Simulation summary

Ti4CrAlN2 (P-6m2) / PBEsol+SOC (remark: another spin order may be lower) / total magnetic moment: 2.41 μB per formula unit
ZnB2Se4 (I-4) / r2SCAN+rVV10 / total magnetic moment: 0.00 μB per formula unit
ScCu2CrN (P4/mmm) / GAM (remark: doubtful: a reported test of magnetic order or of stability may not show what is said of it; another spin order may be lower) / total magnetic moment: 2.97 μB per formula unit
Fe3NiN (Pm-3m) / rSCAN / total magnetic moment: 8.64 μB per formula unit
La3O2Se2 (C2/m) / r2SCAN meta-GGA / total magnetic moment: 0.72 μB per formula unit
PtMnO3 (R-3) / MS-PBEl / total magnetic moment: 0.00 μB per formula unit
MnCo3Na3O8 (R-3m) / PBE+U (remark: other calculations of this phase find no net moment) / total magnetic moment: 3.0 μB per formula unit
Ga3Ir4FeLa2 (P-4m2) / optB86b-vdW (remark: not the ground state) / total magnetic moment: 3.27 μB per formula unit